Computed values

| Crystal | Symmetry | Case | Functional | Result |
|---|---|---|---|---|
| Be4Te3S | I-42m, No. 121 | carriers: holes | PBEsol, with HSE06's band energies | μ_h (best axis, full matrix elements) 300 cm2/V·s; in-plane hole mobility (ab plane of a tetragonal, trigonal or hexagonal crystal) 300 cm2/V·s; μ_p ∥ c (uniaxial crystal) 290 cm2/V·s; p-type weighted mobility μ_p(m_d*/m_0)^(3/2) 140 cm2/V·s; hole transport lifetime τ_tr 91 fs; magnitude of the Seebeck coefficient at a hole concentration of 10¹⁸ cm⁻³ in that model 400 uV/K |
| Ag3Au4In2 | C2/m, No. 12 | - | DFT-r2SCAN | volume per atom 18.2 Å^3/atom |